Calculated properties

Calculations on GeHf4Si in I422 with DFT (r2SCAN) yield a ħω_p (intraband, unscreened) of 3.66 eV, a smallest principal Drude plasma energy ħω_p of 2.82 eV, an energy of the lowest-lying plasmon of 18.63 eV, a solar energy absorption of an opaque layer of 48 %, a visible light transmission (VLT) through a 10 nm film of 28 % and a spectral extent of optical hyperbolicity of 0.00 eV.

Calculations on B4LaNi in I4/mmm with DFT (r2SCAN) yield a ħω_p (intraband, unscreened) of 2.44 eV, a smallest principal Drude plasma energy ħω_p of 2.37 eV, an energy of the lowest-lying plasmon of 16.10 eV, a solar energy absorption of an opaque layer of 51 %, a visible light transmission (VLT) through a 10 nm film of 36 % and a spectral extent of optical hyperbolicity of 0.00 eV.

Calculations on Au4BaSr2 in I-42d with DFT (r2SCAN) yield a ħω_p (intraband, unscreened) of 2.45 eV, an energy of the lowest-lying plasmon of 9.05 eV, a solar energy absorption of an opaque layer of 51 %, a visible light transmission (VLT) through a 10 nm film of 58 %, a spectral extent of optical hyperbolicity of 0.00 eV and a mean interband ε″ (800–2500 nm) of 25.

Calculations on CaPd2Al3 in P6/mmm with DFT (r2SCAN) yield a ħω_p (intraband, unscreened) of 4.32 eV, a smallest principal Drude plasma energy ħω_p of 3.64 eV, an energy of the lowest-lying plasmon of 14.52 eV, a −Re(ε)/Im(ε) at a wavelength of 633 nm of 1.2, a solar energy absorption of an opaque layer of 30 % and a visible light transmission (VLT) through a 10 nm film of 40 %.

Calculations on Al4Ga3Sr in P4/mmm with DFT (r2SCAN) yield a ħω_p (intraband, unscreened) of 4.69 eV, a smallest principal Drude plasma energy ħω_p of 2.17 eV, an energy of the lowest-lying plasmon of 13.67 eV, a −Re(ε)/Im(ε) at a wavelength of 633 nm of 0.11, a solar energy absorption of an opaque layer of 36 % and a visible light transmission (VLT) through a 10 nm film of 15 %.

With DFT (r2SCAN), we obtain for Cu4Na3S4 in Pbam a ħω_p (intraband, unscreened) of 2.03 eV, a smallest principal Drude plasma energy ħω_p of 0.25 eV, an energy of the lowest-lying plasmon of 1.62 eV, an energy width of the transparent range above the plasmon of 0.00 eV, a solar energy absorption of an opaque layer of 75 % and a visible light transmission (VLT) through a 10 nm film of 80 %.

Calculations on Au6Hf2Ru in C2/m with DFT (r2SCAN) yield a ħω_p (intraband, unscreened) of 3.89 eV, a smallest principal Drude plasma energy ħω_p of 3.41 eV, an energy of the lowest-lying plasmon of 11.81 eV, a solar energy absorption of an opaque layer of 45 %, a visible light transmission (VLT) through a 10 nm film of 20 % and a spectral extent of optical hyperbolicity of 0.00 eV.

With DFT (r2SCAN), we obtain for Cu3Si in Imm2 a ħω_p (intraband, unscreened) of 7.27 eV, a smallest principal Drude plasma energy ħω_p of 7.10 eV, an energy of the lowest-lying plasmon of 17.31 eV, a −Re(ε)/Im(ε) at a wavelength of 633 nm of 0.27, a solar energy absorption of an opaque layer of 33 % and a visible light transmission (VLT) through a 10 nm film of 19 %.

Calculations on CaO2Y2 in I4/mmm with r2SCAN+rVV10 yield a ħω_p (intraband, unscreened) of 3.13 eV, a smallest principal Drude plasma energy ħω_p of 0.85 eV, an energy of the lowest-lying plasmon of 2.71 eV, an energy width of the transparent range above the plasmon of 1.34 eV, a −Re(ε)/Im(ε) at a wavelength of 633 nm of 0.34 and a solar energy absorption of an opaque layer of 48 %.

With DFT (r2SCAN), we obtain for Mg2Pd8Ta in C2/m a ħω_p (intraband, unscreened) of 3.19 eV, a smallest principal Drude plasma energy ħω_p of 2.69 eV, a solar energy absorption of an opaque layer of 38 %, a visible light transmission (VLT) through a 10 nm film of 15 %, a spectral extent of optical hyperbolicity of 0.00 eV and a mean interband ε″ (800–2500 nm) of 41.

Calculations on AlInPd2 in P21 with DFT (r2SCAN) yield a ħω_p (intraband, unscreened) of 4.76 eV, a smallest principal Drude plasma energy ħω_p of 4.65 eV, an energy of the lowest-lying plasmon of 12.81 eV, a −Re(ε)/Im(ε) at a wavelength of 633 nm of 0.11, a solar energy absorption of an opaque layer of 40 % and a visible light transmission (VLT) through a 10 nm film of 25 %.

With DFT (r2SCAN), we obtain for Al5BaLa4 in P4/mmm a ħω_p (intraband, unscreened) of 3.03 eV, a smallest principal Drude plasma energy ħω_p of 2.32 eV, an energy of the lowest-lying plasmon of 11.56 eV, a −Re(ε)/Im(ε) at a wavelength of 633 nm of 0.16, a solar energy absorption of an opaque layer of 39 % and a visible light transmission (VLT) through a 10 nm film of 19 %.

With DFT (r2SCAN), we obtain for CuGeHo in P63/mmc a ħω_p (intraband, unscreened) of 2.86 eV, a smallest principal Drude plasma energy ħω_p of 1.89 eV, an energy of the lowest-lying plasmon of 15.11 eV, a −Re(ε)/Im(ε) at a wavelength of 633 nm of 0.31, a solar energy absorption of an opaque layer of 46 % and a visible light transmission (VLT) through a 10 nm film of 33 %.

Calculations on Ni6PZn in R-3m with DFT (r2SCAN) yield a ħω_p (intraband, unscreened) of 3.97 eV, a smallest principal Drude plasma energy ħω_p of 3.87 eV, an energy of the lowest-lying plasmon of 16.69 eV, a −Re(ε)/Im(ε) at a wavelength of 633 nm of 0.10, a solar energy absorption of an opaque layer of 40 % and a visible light transmission (VLT) through a 10 nm film of 26 %.

Calculations on Al5AuIrLa in Imm2 with DFT (r2SCAN) yield a ħω_p (intraband, unscreened) of 4.66 eV, a smallest principal Drude plasma energy ħω_p of 4.18 eV, an energy of the lowest-lying plasmon of 14.55 eV, a solar energy absorption of an opaque layer of 41 %, a visible light transmission (VLT) through a 10 nm film of 20 % and a spectral extent of optical hyperbolicity of 0.00 eV.

With DFT (r2SCAN), we obtain for AlLa2Pd in P4/mmm a ħω_p (intraband, unscreened) of 3.57 eV, a smallest principal Drude plasma energy ħω_p of 3.51 eV, an energy of the lowest-lying plasmon of 11.43 eV, a −Re(ε)/Im(ε) at a wavelength of 633 nm of 0.30, a solar energy absorption of an opaque layer of 41 % and a visible light transmission (VLT) through a 10 nm film of 25 %.

With DFT (r2SCAN), we obtain for BCaPd3Pt in P6/mmm a ħω_p (intraband, unscreened) of 3.99 eV, a smallest principal Drude plasma energy ħω_p of 3.54 eV, a −Re(ε)/Im(ε) at a wavelength of 633 nm of 0.09, a solar energy absorption of an opaque layer of 42 %, a visible light transmission (VLT) through a 10 nm film of 25 % and a spectral extent of optical hyperbolicity of 0.00 eV.

Calculations on AlCuY4Zn2 in R-3m with DFT (r2SCAN) yield a ħω_p (intraband, unscreened) of 3.60 eV, an energy of the lowest-lying plasmon of 12.78 eV, a solar energy absorption of an opaque layer of 48 %, a visible light transmission (VLT) through a 10 nm film of 26 %, a spectral extent of optical hyperbolicity of 0.00 eV and a mean interband ε″ (800–2500 nm) of 16.

With DFT (r2SCAN), we obtain for As3La2Pt4Sb in P-4m2 a ħω_p (intraband, unscreened) of 3.80 eV, a smallest principal Drude plasma energy ħω_p of 2.93 eV, an energy of the lowest-lying plasmon of 13.76 eV, a solar energy absorption of an opaque layer of 46 %, a visible light transmission (VLT) through a 10 nm film of 29 % and a spectral extent of optical hyperbolicity of 0.00 eV.

Calculations on Ag3Pd4 in I4/mmm with DFT (r2SCAN) yield a ħω_p (intraband, unscreened) of 6.01 eV, a smallest principal Drude plasma energy ħω_p of 5.53 eV, a −Re(ε)/Im(ε) at a wavelength of 633 nm of 0.52, a solar energy absorption of an opaque layer of 32 %, a visible light transmission (VLT) through a 10 nm film of 27 % and a spectral extent of optical hyperbolicity of 0.00 eV.

Calculations on B2HfNb2Ru5 in Cmmm with DFT (r2SCAN) yield a ħω_p (intraband, unscreened) of 2.43 eV, a smallest principal Drude plasma energy ħω_p of 1.72 eV, an energy of the lowest-lying plasmon of 22.88 eV, a solar energy absorption of an opaque layer of 45 %, a visible light transmission (VLT) through a 10 nm film of 12 % and a spectral extent of optical hyperbolicity of 0.00 eV.

Calculations on Cu3Mg2P in P63/mmc with DFT (r2SCAN) yield a ħω_p (intraband, unscreened) of 3.02 eV, a smallest principal Drude plasma energy ħω_p of 2.76 eV, an energy of the lowest-lying plasmon of 16.25 eV, a solar energy absorption of an opaque layer of 43 %, a visible light transmission (VLT) through a 10 nm film of 19 % and a spectral extent of optical hyperbolicity of 0.00 eV.

Calculations on Br2Cl4Rb2Rh in I4/mmm with r2SCAN+rVV10 yield a ħω_p (intraband, unscreened) of 1.33 eV, a smallest principal Drude plasma energy ħω_p of 1.22 eV, an energy of the lowest-lying plasmon of 14.72 eV, a solar energy absorption of an opaque layer of 86 %, a visible light transmission (VLT) through a 10 nm film of 90 % and a spectral extent of optical hyperbolicity of 0.00 eV.

Calculations on NRuSr2Zn in P4/mmm with DFT (r2SCAN) yield a ħω_p (intraband, unscreened) of 4.72 eV, a smallest principal Drude plasma energy ħω_p of 3.62 eV, an energy of the lowest-lying plasmon of 8.47 eV, a −Re(ε)/Im(ε) at a wavelength of 633 nm of 0.64, a solar energy absorption of an opaque layer of 39 % and a visible light transmission (VLT) through a 10 nm film of 38 %.

With DFT (r2SCAN), we obtain for GaNi4P in Pmc21 a ħω_p (intraband, unscreened) of 3.18 eV, a smallest principal Drude plasma energy ħω_p of 2.43 eV, an energy of the lowest-lying plasmon of 19.43 eV, a solar energy absorption of an opaque layer of 43 %, a visible light transmission (VLT) through a 10 nm film of 22 % and a spectral extent of optical hyperbolicity of 0.00 eV.

Calculations on AsBa2Cu4Sb3 in P-4m2 with DFT (r2SCAN) yield a ħω_p (intraband, unscreened) of 4.28 eV, a smallest principal Drude plasma energy ħω_p of 2.30 eV, an energy of the lowest-lying plasmon of 12.29 eV, a solar energy absorption of an opaque layer of 50 %, a visible light transmission (VLT) through a 10 nm film of 41 % and a spectral extent of optical hyperbolicity of 0.06 eV.

Calculations on Au6MgSc2 in C2/m with DFT (r2SCAN) yield a ħω_p (intraband, unscreened) of 4.22 eV, a smallest principal Drude plasma energy ħω_p of 3.78 eV, an energy of the lowest-lying plasmon of 10.95 eV, a solar energy absorption of an opaque layer of 44 %, a visible light transmission (VLT) through a 10 nm film of 30 % and a spectral extent of optical hyperbolicity of 0.00 eV.

With DFT (r2SCAN), we obtain for H3LiMn in Pmmn a ħω_p (intraband, unscreened) of 2.02 eV, a smallest principal Drude plasma energy ħω_p of 0.99 eV, an energy of the lowest-lying plasmon of 18.80 eV, a solar energy absorption of an opaque layer of 65 %, a visible light transmission (VLT) through a 10 nm film of 55 % and a spectral extent of optical hyperbolicity of 0.00 eV.

With DFT (r2SCAN), we obtain for Ag2AlSiSr in Imm2 a ħω_p (intraband, unscreened) of 4.71 eV, a smallest principal Drude plasma energy ħω_p of 3.90 eV, an energy of the lowest-lying plasmon of 11.75 eV, a solar energy absorption of an opaque layer of 48 %, a visible light transmission (VLT) through a 10 nm film of 27 % and a spectral extent of optical hyperbolicity of 0.08 eV.

With DFT (r2SCAN), we obtain for Ga3Pd4Y2Zn in P-4m2 a ħω_p (intraband, unscreened) of 4.78 eV, a smallest principal Drude plasma energy ħω_p of 3.90 eV, an energy of the lowest-lying plasmon of 13.29 eV, a −Re(ε)/Im(ε) at a wavelength of 633 nm of 1.0, a solar energy absorption of an opaque layer of 32 % and a visible light transmission (VLT) through a 10 nm film of 43 %.

Calculations on Ga2Zn4Zr3 in C2/m with DFT (r2SCAN) yield a ħω_p (intraband, unscreened) of 3.72 eV, a smallest principal Drude plasma energy ħω_p of 3.08 eV, an energy of the lowest-lying plasmon of 15.62 eV, a solar energy absorption of an opaque layer of 50 %, a visible light transmission (VLT) through a 10 nm film of 27 % and a spectral extent of optical hyperbolicity of 0.00 eV.

With DFT (r2SCAN), we obtain for La2HgC2 in C2/c a ħω_p (intraband, unscreened) of 2.31 eV, a smallest principal Drude plasma energy ħω_p of 2.11 eV, an energy of the lowest-lying plasmon of 11.28 eV, a −Re(ε)/Im(ε) at a wavelength of 633 nm of 0.45, a solar energy absorption of an opaque layer of 45 % and a visible light transmission (VLT) through a 10 nm film of 43 %.